Crystal & Space group & Theory & Electron drift mobility in the PV cell [cm² V⁻¹ s⁻¹] & Hole mobility (μ$_h$) of the cell's absorber [cm² V⁻¹ s⁻¹] \\
\hline
MgCdGe$_2$P$_4$ & Pc, monoclinic & AMSET (on r2SCAN's bands) & 192.9 & 219.3 \\
Ga5As3P2 & C2 & AMSET (on r2SCAN's bands) & 4159.2 & 341.9 \\